Calculated properties

[r²SCAN and r²SCAN+rVV10] CdAl4Sb4S [R3m] (remark: signs depend on the cell's orientation): electronic part of the linear electro-optic coefficient r33 = 3.10 pm/V, electronic part of the linear electro-optic coefficient r22 = -1.91 pm/V, electronic part of the linear electro-optic coefficient r13 = -1.44 pm/V, electronic part of the linear electro-optic coefficient r51 = -1.45 pm/V
[DFT (r2SCAN)] SnSrSi3O9 [P-6c2, hexagonal] (remark: signs depend on the cell's orientation): electronic part of the linear electro-optic coefficient r22 = -0.31 pm/V